Within PBEsol, P on the S site (next to 2 Ag, 1 As and 1 Hg) in laffittite (AgHgAsS3) (5.56% P) is found to have a lattice parameter along the a axis of 6.629 Å, a b of 11.24 Å, a unit cell dimension c of 7.643 Å, an avg. dopant–NN distance (4 neighbors) of 2.406 Å and a volume change per atom of -0.182 %.
rhombohedral AlBNAs (R3m) (+2.4% biaxial strain in the (10-10) plane) was studied in r2SCAN, where its lattice parameter along the a axis equals 3.250 Å, its unit cell dimension c equals 16.64 Å, its theoretical density equals 4.083 g/cm³, its mean nearest-neighbour distance equals 1.808 Å, its minimum first-shell coordination distance d_min of As equals 2.050 Å and its distance from arsenic to the furthest atom in its first coordination sphere equals 2.075 Å.
When PtCu3 (Pm-3m) is measured, a = 3.682 Å (ordered Cu3Au type). Within PBEsol, PtCu3 (Pm-3m) is found to have a lattice parameter along the a axis of 3.669 Å, a theoretical density of 12.96 g/cm³, a mean nearest-neighbour distance of 2.595 Å and a mean nearest-neighbour (NN) distance of platinum for a coordination number of 12 of 2.595 Å.
S substituting for Sb in In3PAsSb (Cm) (25% S) was studied in r2SCAN, where its lattice parameter along the a axis equals 14.46 Å, its b equals 4.352 Å, its unit cell dimension c equals 6.168 Å, its avg. dopant–NN distance (4 neighbors) equals 2.690 Å and its volume change per atom equals -1.088 %.